Simulation summary

Crystal	Space group	Case	Method	Result
BaP2Pt	P2/m, #10	-	HSE06	calculated electronic band gap Eg with SOC included 0.00 eV
As3La2Pt4Sb	P-4m2, #115	-	HSE06	calculated electronic band gap Eg with SOC included 0.00 eV
WTeSe	P-3m1	temperature: 900, carriers: electrons, doping: 19	r²SCAN's bands with HSE06's correction to the gap (with spin-orbit coupling)	calculated electronic band gap Eg with SOC included 1.11 eV
YPt7	Fm-3m	-	r²SCAN	calculated electronic band gap Eg with SOC included 0.00 eV
IrLa6Rh	P-31c, #163	-	r²SCAN	calculated electronic band gap Eg with SOC included 0.00 eV
Fe2HfSn	Fm-3m	-	r²SCAN	calculated electronic band gap Eg with SOC included 0.00 eV
Ti2Sn	P63/mmc	-	r²SCAN	calculated electronic band gap Eg with SOC included 0.00 eV
BaP3Th2	P63/mmc, #194	-	HSE06	calculated electronic band gap Eg with SOC included 0.00 eV
Pt2GaSi2	P63/mmc	-	r²SCAN	calculated electronic band gap Eg with SOC included 0.00 eV
AgFe4Ta	F-43m, #216	-	r²SCAN	calculated electronic band gap Eg with SOC included 0.00 eV
Hf2CuAuGa2	P3m1	-	r²SCAN	calculated electronic band gap Eg with SOC included 0.00 eV
IrPd2Te2	Ibam, #72	-	HSE06	calculated electronic band gap Eg with SOC included 0.00 eV
AuLa2Ni	P21/m, #11	-	r²SCAN	calculated electronic band gap Eg with SOC included 0.00 eV
AgAu2Ba6Ni	R3, #146	-	r²SCAN	calculated electronic band gap Eg with SOC included 0.00 eV
SrTiTaIr2	I-4m2	-	r²SCAN	calculated electronic band gap Eg with SOC included 0.00 eV
AuBa8O88P16Ta15	R3, #146	-	HSE06	calculated electronic band gap Eg with SOC included 2.95 eV
BaRhIrGa2	P4/nmm	-	r²SCAN	calculated electronic band gap Eg with SOC included 0.00 eV
Au3Sb	Cmcm	-	r²SCAN	calculated electronic band gap Eg with SOC included 0.00 eV
CePaCo2P2	P-3m1	-	r²SCAN	calculated electronic band gap Eg with SOC included 0.00 eV
Au4CuMg3	P4/mmm, #123	-	r²SCAN	calculated electronic band gap Eg with SOC included 0.00 eV
GePdTe	Pca21, #29	-	HSE06	calculated electronic band gap Eg with SOC included 0.00 eV
Cd31S8Se24Sn	Cm, #8	-	HSEsol	calculated electronic band gap Eg with SOC included 0.92 eV; mass per unit volume 5.48 g/cm^3; energy relative to competing phases 18 meV/atom
InSe5Sr2Te	Cmc21, #36	-	r²SCAN+rVV10	calculated electronic band gap Eg with SOC included 0.00 eV
BCu2Ir3Mg3	P-62m, #189	-	r²SCAN	calculated electronic band gap Eg with SOC included 0.00 eV
pilsenite (Bi4Te3)	R-3m	-	HSE06	calculated electronic band gap Eg with SOC included 0.00 eV
Au2MnPt5	I4/mmm, #139	-	r²SCAN	calculated electronic band gap Eg with SOC included 0.00 eV
Co2TaTi3	P4/mmm, #123	-	r²SCAN	calculated electronic band gap Eg with SOC included 0.00 eV
Mg2Pd5Sb	Pbam, #55	-	r²SCAN	calculated electronic band gap Eg with SOC included 0.00 eV
Nb10O40PdSr8Tl4W	P4/m, #83	-	r²SCANh	calculated electronic band gap Eg with SOC included 1.93 eV; mass per unit volume 6.07 g/cm^3; energy relative to competing phases 24 meV/atom
Cu2HfSi4Ti	P4mm, #99	-	r²SCAN	calculated electronic band gap Eg with SOC included 0.00 eV